Computed values

CaYPd4Al2 [P-6m2] was studied in r²SCAN, where its resistivity times mean free path along worst axis equals 18.3 ×10⁻¹⁶ Ω m². Ba₂RhZnN [P2₁/m, no. 11] was studied in r2SCAN+rVV10, where its resistivity times mean free path along worst axis equals 355 ×10⁻¹⁶ Ω m². Within r2SCAN+rVV10, La₄Bi₃N₂ [C2/m, no. 12] is found to have a resistivity times mean free path along worst axis of 111 ×10⁻¹⁶ Ω m². Ti3SiN [Cmcm] was studied in r²SCAN, where its resistivity times mean free path along worst axis equals 34.3 ×10⁻¹⁶ Ω m². Ta₅WAs₂ [Immm, no. 71] was studied in r²SCAN, where its resistivity times mean free path along worst axis equals 24.9 ×10⁻¹⁶ Ω m². Within r²SCAN, La₃Au₄Zn₄ [Immm, no. 71] is found to have a resistivity times mean free path along worst axis of 26.6 ×10⁻¹⁶ Ω m². DyMgPd [P6̄2m, no. 189] was studied in r²SCAN, where its resistivity times mean free path along worst axis equals 22.8 ×10⁻¹⁶ Ω m². SrAgAu₂In [I4̄m2, no. 119] was studied in r²SCAN, where its resistivity times mean free path along worst axis equals 20.0 ×10⁻¹⁶ Ω m².